{"compound": "CsLa2CuSe4", "space_group": "No. 63", "system": "element: Cu", "method": "PBEsol, harmonic", "single-axis r.m.s. vibration amplitude of copper at 298 K calculated with the PBEsol functional [Å]": 0.126}